According to r2SCAN meta-GGA, TiTaAlC in P63mc has a magnetic moment per atom of 0.0 μ_B/atom.

According to r2SCAN meta-GGA, Sc5Rh4Ga in P4/mmm has a NN Sc–Rh separation of 2.77 Å and a NN Sc–Ga separation of 2.88 Å.